Calculated properties

When the interface of ZnTe with Mg0.6875Hg0.3125Se, strained to ZnTe (001) is calculated with HSE06+SOC, the electron barrier from the first layer into the second is -1.065 eV, the hole barrier from the first layer into the second is 0.936 eV, the theoretical first layer's gap is 1.989 eV and the theoretical second layer's gap is 1.861 eV.